Calculated properties

We ran HSE on α-silver antimony sulfide in C2/c and found that its calculated least direct gap is 2.28 eV, its calculated band gap with spin-orbit coupling is 2.09 eV and its calculated least direct gap with spin-orbit coupling is 2.24 eV. Experiment gives it a band gap of 1.7 eV (miargyrite).